We ran SevenNet-l3i5 (machine-learned potential) on HfO2 (P42/nmc) and found that its conventional cell volume is 67.51 Å³, its number of atoms in the cell is 6 and its volume per atom is 11.25 Å³.

When Sc4S (R-3m, #166) is calculated with LDA, the unit-cell volume (hexagonal axes) is 315.2 Å³ and the number of formula units Z is 3.